Simulation summary

r²SCAN predicts that YMo₂N₃ [P6₃/mcm] has a conventional cell volume (24 atoms) of 265.2 Å³ and a volume per atom of 11.05 Å³. revPBE gives cubic Li₃Bi [Fm-3m] a unit-cell volume (Z = 4) of 315.1 Å³. PET-OMAD-S (machine-learned potential) predicts that ordered KAgSe₀.₅Te₀.₅ [P-6m2] has a cell volume of 173.4 Å³ and a number of atoms in the cell of 6. r²SCAN predicts that Zr₆Tc₅Pt [Immm] has a volume of the unit cell (24 atoms) of 424.8 Å³. GGA-PBE gives Cu2GaAlO4 [Pnnm] a volume of the conventional unit cell (16 atoms) of 173.5 Å³ and a volume per atom of 10.85 Å³. r²SCAN+rVV10 predicts that Co₃TiS₅ [P2₁/c] has a cell volume (72 atoms) of 1049 Å³. GGA-PBEsol predicts that La₂Y₂Sc₃AlO₁₂ [P-4] has a unit cell volume (Z = 1) of 239.8 Å³. PET-OMat-S (machine-learned potential) gives Sn [P6₃/mmc] a unit cell volume of 294.4 Å³ and a number of atoms in the cell of 8.